## Al3Ga2MnY3 (P-62m, hexagonal)
PBEsol results
cell volume V (9 atoms): 175.0 Å³